| Crystal | Space group | Theory | Result | measured |
|---|---|---|---|---|
| Lu2Ti2O7 | C2/m | r2SCAN | energy above hull (E$_{hull}$) 21 meV/atom; cohesive energy of the solid 7.04 eV per atom; D$_{calc}$ 5.94 g/cc | Lu2Ti2O7 (Fd-3m): density 7290 kg/m³ |
| monoclinic NiLiK$_{3}$O$_{4}$ | C2/c | r2SCAN+U | energy above hull (E$_{hull}$) 57 meV/atom; D$_{calc}$ 3.00 g/cc | - |
| Hg3AsS4Cl | P63mc | r2SCAN | energy above hull (E$_{hull}$) 11 meV/atom; cohesive energy of the solid 2.26 eV per atom; D$_{calc}$ 6.17 g/cc; E$_{form}$ (SOC) -0.334 eV per atom | - |
| RbBiGeSe3 | P21/m | r2SCAN+rVV10 | energy above hull (E$_{hull}$) 39 meV/atom; cohesive energy of the solid 3.26 eV per atom; D$_{calc}$ 5.34 g/cc; E$_{form}$ (SOC) -0.619 eV per atom | - |
| triclinic C$_{32}$H$_{26}$CuN$_{8}$O$_{10}$ | P$\bar{1}$ | r2SCAN+rVV10 | energy above hull (E$_{hull}$) 222 meV/atom; cohesive energy of the solid 5.18 eV per atom; D$_{calc}$ 1.64 g/cc | - |
| c-Na$_{3}$PSe$_{4}$ | - | r2SCAN | energy above hull (E$_{hull}$) 0.0 meV/atom; cohesive energy of the solid 3.00 eV per atom; D$_{calc}$ 3.54 g/cc | - |
| monoclinic Mn$_{2}$Ca$_{3}$Li$_{4}$N$_{6}$ | C2/m | r2SCAN | energy above hull (E$_{hull}$) 35 meV/atom; cohesive energy of the solid 4.02 eV per atom; D$_{calc}$ 3.33 g/cc | - |
| zircon-type VYbO$_{4}$ | - | r2SCAN | energy above hull (E$_{hull}$) 0.0 meV/atom; cohesive energy of the solid 6.08 eV per atom; D$_{calc}$ 6.20 g/cc | - |
| tetragonal RaCs$_{2}$Br$_{4}$ | I$\bar{4}$2d | r2SCAN+rVV10 | energy above hull (E$_{hull}$) 16 meV/atom; cohesive energy of the solid 3.55 eV per atom; D$_{calc}$ 4.89 g/cc; E$_{form}$ (SOC) -2.234 eV per atom | - |
| trigonal Np$_{2}$SrRb$_{3}$O$_{9}$ | P3m1 | r2SCAN+U | energy above hull (E$_{hull}$) 60 meV/atom; D$_{calc}$ 6.29 g/cc | - |
| orthorhombic MoCrO$_{4}$ | Cmmm | r2SCAN+U | energy above hull (E$_{hull}$) 0.0 meV/atom; D$_{calc}$ 5.54 g/cc | - |
| monoclinic Al$_{4}$InCuSe$_{8}$ | C2 | r2SCAN | energy above hull (E$_{hull}$) 0.0 meV/atom; cohesive energy of the solid 3.80 eV per atom; D$_{calc}$ 4.39 g/cc | - |
| Tl3ThCl7 | Cm | r2SCAN+rVV10 | energy above hull (E$_{hull}$) 37 meV/atom; cohesive energy of the solid 3.89 eV per atom; D$_{calc}$ 5.45 g/cc; E$_{form}$ (SOC) -1.790 eV per atom | - |
| orthorhombic Al$_{2}$MgO$_{4}$ | Imma | r2SCAN | energy above hull (E$_{hull}$) 39 meV/atom; cohesive energy of the solid 6.11 eV per atom; D$_{calc}$ 3.64 g/cc | Al2MgO4 (Fd-3m): cohesive energy 6.101 eV per atom; Al2MgO4 (spinel): density 3.6 g/cm³ (polycrystal, true density of electrofused product, pores excluded) |
| triclinic Sb$_{2}$XeF$_{16}$ | P$\bar{1}$ | r2SCAN+rVV10 | energy above hull (E$_{hull}$) 0.0 meV/atom; cohesive energy of the solid 2.91 eV per atom; D$_{calc}$ 4.04 g/cc; E$_{form}$ (SOC) -1.859 eV per atom | - |
| monoclinic CmSeBr | P2$_{1}$/c | r2SCAN+rVV10 | energy above hull (E$_{hull}$) 16 meV/atom; cohesive energy of the solid 4.82 eV per atom; D$_{calc}$ 7.65 g/cc; total magnetic moment 0.00 μB per formula unit; E$_{form}$ (SOC) -2.020 eV per atom | - |
| orthorhombic SnLi$_{2}$K$_{2}$Te$_{4}$ | Fmm2 | r2SCAN+rVV10 | energy above hull (E$_{hull}$) 7 meV/atom; cohesive energy of the solid 3.01 eV per atom; D$_{calc}$ 4.26 g/cc; E$_{form}$ (SOC) -0.940 eV per atom | - |
| orthorhombic Bi$_{2}$GeO$_{5}$ | Pnma | r2SCAN | energy above hull (E$_{hull}$) 52 meV/atom; cohesive energy of the solid 4.32 eV per atom; D$_{calc}$ 7.89 g/cc; E$_{form}$ (SOC) -1.367 eV per atom | - |
| monoclinic ZrNa$_{3}$F$_{7}$ | Cm | r2SCAN | energy above hull (E$_{hull}$) 15 meV/atom; cohesive energy of the solid 4.88 eV per atom; D$_{calc}$ 3.23 g/cc | - |
| La2Be2GeO7 | P-421m | r2SCAN | energy above hull (E$_{hull}$) 0.0 meV/atom; cohesive energy of the solid 6.37 eV per atom; D$_{calc}$ 5.45 g/cc | - |
| triclinic C$_{11}$H$_{16}$N$_{6}$O$_{6}$ | P$\bar{1}$ | r2SCAN+rVV10 | energy above hull (E$_{hull}$) 101 meV/atom; cohesive energy of the solid 4.80 eV per atom; D$_{calc}$ 1.58 g/cc | - |
| tetragonal Ag$_{2}$La$_{2}$O$_{2}$SeS | P4mm | r2SCAN | energy above hull (E$_{hull}$) 1 meV/atom; cohesive energy of the solid 5.32 eV per atom; D$_{calc}$ 6.79 g/cc | - |
| trigonal Sn$_{2}$As$_{2}$Te$_{5}$ | P$\bar{3}$m1 | r2SCAN+rVV10 | energy above hull (E$_{hull}$) 34 meV/atom; cohesive energy of the solid 2.94 eV per atom; D$_{calc}$ 6.42 g/cc; E$_{form}$ (SOC) -0.093 eV per atom | - |
| monoclinic Al$_{2}$Au$_{2}$Se$_{3}$S | C2 | r2SCAN | energy above hull (E$_{hull}$) 95 meV/atom; cohesive energy of the solid 3.70 eV per atom; D$_{calc}$ 6.30 g/cc; E$_{form}$ (SOC) -0.617 eV per atom | - |
| triclinic Mg$_{3}$V$_{4}$P$_{6}$O$_{24}$ | P$\bar{1}$ | r2SCAN+U | energy above hull (E$_{hull}$) 0.0 meV/atom; D$_{calc}$ 3.45 g/cc | - |
| BaAc2PtO5 | P4/mbm | r2SCAN | energy above hull (E$_{hull}$) 0.0 meV/atom; cohesive energy of the solid 6.06 eV per atom; D$_{calc}$ 9.45 g/cc; E$_{form}$ (SOC) -2.836 eV per atom | - |
| Cs2SrSnCl6 | Fm-3m | r2SCAN+rVV10 | energy above hull (E$_{hull}$) 49 meV/atom; cohesive energy of the solid 3.65 eV per atom; D$_{calc}$ 3.25 g/cc; E$_{form}$ (SOC) -2.166 eV per atom | - |
| monoclinic C$_{4}$H$_{5}$ClN$_{2}$O$_{4}$ | P2$_{1}$/c | r2SCAN+rVV10 | energy above hull (E$_{hull}$) 763 meV/atom; cohesive energy of the solid 4.12 eV per atom; D$_{calc}$ 1.91 g/cc | - |
| cubic BeZn$_{3}$S$_{4}$ | P$\bar{4}$3m | r2SCAN | energy above hull (E$_{hull}$) 20 meV/atom; cohesive energy of the solid 3.53 eV per atom; D$_{calc}$ 3.80 g/cc | - |
| monoclinic PaCrTe$_{4}$ | C2/m | r2SCAN+rVV10 | energy above hull (E$_{hull}$) 53 meV/atom; cohesive energy of the solid 4.13 eV per atom; D$_{calc}$ 6.81 g/cc; E$_{form}$ (SOC) -0.709 eV per atom | - |
| hexagonal EuK$_{3}$Si$_{2}$O$_{7}$ | P6$_{3}$/mmc | r2SCAN | energy above hull (E$_{hull}$) 0.0 meV/atom; cohesive energy of the solid 5.39 eV per atom; D$_{calc}$ 3.46 g/cc | EuK3Si2O7 (type A): density 3.41 g/cm³ (single crystal) |
| monoclinic TlSbSe$_{2}$ | P2$_{1}$/m | r2SCAN+rVV10 | energy above hull (E$_{hull}$) 0.0 meV/atom; cohesive energy of the solid 3.03 eV per atom; D$_{calc}$ 7.17 g/cc; E$_{form}$ (SOC) -0.352 eV per atom | - |